## (100)-oriented Mg4 Mn1 S1 Te4 surface (I-4), 9.8 Å film
r2SCAN results
surface electron affinity: 3.84 eV

## (10-12)-oriented F6 Mg1 Mn1 Zn1 surface (P-31c), terminated by 2 F, with 2 F and MgZn beneath, from the bulk band edges
HSE06 results
surface electron affinity: 2.79 eV

## (100)-oriented tellurium dioxide surface (C2), O-terminated, with Te beneath, from the bulk band edges
r2SCAN results
surface electron affinity: 3.04 eV

## (010)-oriented Ba2 In1 S5 Sc1 surface (Cmc21), S-terminated, with InS beneath, from the bulk band edges
r2SCAN+rVV10 results
surface electron affinity: 4.05 eV